formula; method; cell volume (Z = 1) [Å³]
infinite-layer BaCuO2; HSE; 60.26